Crystal; Space group; System; Functional; Remark; Result
MoNiIr; P2_1/m; -; r2SCAN; -; "quadrupole coupling size (Ni) 8.27 MHz; highest NQR line (Ni) 4.15 MHz"
TiCu7; Fm-3m; -; r2SCAN; -; net moment 0.12 μB per atom
Ba3(VO)2(PO4)4; P-1; Mn incorporated on the vanadium sublattice (Mn_V); HSE06; further charges may be stable; "transition level above valence band (0/-1) 1.85 eV; transition level below conduction band (0/-1) 1.37 eV; transition level above valence band (-1/-2) 2.80 eV; transition level below conduction band (-1/-2) 0.41 eV"
Sr2CuSi2O7; P-421m; -; r²SCAN and HSE06; -; "elastic constant (C11) 170 GPa; elastic constant (C12) 83.7 GPa; elastic constant (C13) 59.1 GPa; elastic constant (C33) 139 GPa; elastic constant (C44) 36.6 GPa; elastic constant (C66) 58.2 GPa"
Rh5InAl4; P4/mmm; -; r2SCAN; -; "nearest neighbours (Rh–Al) 2.54 Å; nearest neighbours (Rh–In) 2.83 Å"
Ca2PtAu; P4/mmm; Cu incorporated on the Au sublattice (CuAu), sublattice concentration 1/8; PBEsol; -; density of states within about 0.4 eV of the Fermi level 0.428 states/eV per atom
Ba2Ag7Zn; P-4m2; -; r2SCAN; -; states at the Fermi level 0.35 per eV per atom
Cd6InSb; I4/mmm; using the Au6InSb cell parameters; SevenNet-0 (machine-learned potential); -; "elastic constant C11 152.2 GPa; elastic constant C12 86.28 GPa; elastic constant C13 123.4 GPa; elastic constant C33 270.2 GPa; elastic constant C44 2.92 GPa"